Computed values

Y$_2$MgAu$_2$ (space group No. 127) by DFT-r2SCAN → plasma frequency ω$_p$ 4.18 eV, r.m.s. Fermi speed 4.10 ×10⁵ m/s, product of resistivity and mean free path 13.1 ×10⁻¹⁶ Ω m², minimum plasma energy ħω_p 4.04 eV, ω$_p$,max 4.44 eV, ρλ product along the best axis 9.73 ×10⁻¹⁶ Ω m²
ZrAu4In (space group Cmmm) by DFT-r2SCAN → Au–Au nearest-neighbor distance 2.90 Å, first-neighbor distance r(Au–In) 2.91 Å, first-neighbor distance r(Zr–Au) 2.91 Å